DFT results

r²SCAN run on ScZnAlO4 [R3m] finished: minimum optical phonon frequency ω_min at the Γ point (imaginary modes negative) = 111.9 1/cm, phonon thermal conductivity κph in the plane normal to c at 300 K = 21.85 W/m·K, orientation-averaged phonon thermal conductivity at 300 K for isotopically pure material = 18.72 W/m·K
PBEsol run on Ga2ZnGeN4 [I-4] finished: minimum optical phonon frequency ω_min at the Γ point (imaginary modes negative) = 174.8 1/cm
PBEsol run on SnAuSb₂ [Cmmm] finished: minimum optical phonon frequency ω_min at the Γ point (imaginary modes negative) = 61.81 1/cm
rev-vdW-DF2 run on As2Se3 [P-3m1], at 1 GPa finished: minimum optical phonon frequency ω_min at the Γ point (imaginary modes negative) = 68.25 1/cm